DFT results

Pd$_{5}$GaTe in P4/mmm was studied in r²SCAN, where its mean Bader basin volume (Pd) equals 16.8 Å³, its mean Bader basin volume (Ga) equals 12.1 Å³ and its mean Bader basin volume (Te) equals 21.3 Å³.